Calculated properties

| Compound | Space group | Functional | Result |
|---|---|---|---|
| Ni2RaAs2 | I4/mmm | r2SCAN | unit cell volume 210.5 Å³; number of atoms in the cell 10 |
| PtBaRb2O4 | I-4m2 | HSE06 | volume of the conventional unit cell 299.9 Å³; number of atoms in the cell 16 |
| Al2GaBN4 | I-42m | PET-MAD-S 1.6+D3(BJ) (machine-learned potential) | unit-cell volume 147.9 Å³; number of atoms in the cell 16 |
| Al6In2As7P | P3m1 | SCAN+rVV10 | unit cell volume 378.6 Å³; number of formula units Z 1 |
| dysprosium sesquioxide | P-3m1 | GAM | unit cell volume 72.52 Å³; number of atoms in the cell 5 |
| Ni4CuAgIn6 | P2/m | r2SCAN | volume of the unit cell (Z = 1) 217.7 Å³ |
| CdZnTe2 | P3m1 | r2SCAN | unit cell volume 126.5 Å³; number of atoms in the cell 4 |
| CrTaTi4C4 | P3m1 | PET-OMat-S (machine-learned potential) | unit cell volume (10 atoms) 121.1 Å³; volume per atom 12.11 Å³ |
| In2TeSe2 | I4_1md | r2SCAN+rVV10 | volume of the conventional unit cell 678.0 Å³; number of atoms in the cell 20 |
| Zr2CBi2 | P-3m1 | r2SCAN+rVV10 | conventional cell volume (Z = 1) 112.9 Å³ |
| ZrHf3Si4 | Pm | r2SCAN | unit cell volume (8 atoms) 136.9 Å³; volume per atom 17.11 Å³ |
| NiAl | R-3m | TM | cell volume (hexagonal axes) 72.65 Å³; number of formula units Z 3 |
| Zr2Co | I4/mcm | r2SCAN | unit cell volume (12 atoms) 223.4 Å³ |
| PtI4O12 | P-1 | r2SCAN+rVV10 | unit cell volume 248.5 Å³; number of formula units Z 1; volume per atom 14.62 Å³ |
| silicon(IV) oxide | I4/mmm | rigid-ion Morse (force field) | unit cell volume (24 atoms) 423.6 Å³ |
| AuTi7(CO3)16 | P-1 | r2SCAN | unit cell volume (72 atoms) 817.9 Å³; volume per atom 11.36 Å³ |
| KNaSn2Sb2 | P3m1 | r2SCAN+rVV10 | unit cell volume (6 atoms) 201.2 Å³; volume per atom 33.53 Å³ |
| VAsO4F | C2/c | r2SCAN+U+rVV10 | unit cell volume (28 atoms) 338.5 Å³ |
| Sn2CuY2Na | P3m1 | PBEsol | cell volume V (Z = 1) 138.2 Å³ |
| BiScKCsSe4 | P2/m | LDA | volume of the unit cell (Z = 1) 224.5 Å³ |
| rock salt barium monotelluride | Fm-3m | PBE+D3(BJ) | volume of the conventional unit cell 338.3 Å³; number of formula units Z 4 |
| NiCsH3 | P6_3/mmc | r2SCAN | unit cell volume (Z = 2) 154.9 Å³ |
| Cu5Pd6Nb | Cmmm | r2SCAN | cell volume V (Z = 2) 329.5 Å³ |
| LiCuNbO4 | C2/c | r2SCAN+D4 | cell volume V (28 atoms) 313.3 Å³ |